Simulation summary

When CaZnIn (C2/m) is calculated with WC, the volume of the unit cell is 274.9 Å³ and the number of atoms in the cell is 12.

When C15 HfNi2 (Fd-3m) is calculated with GGA-PBE, the volume of the unit cell (Z = 8) is 332.4 Å³.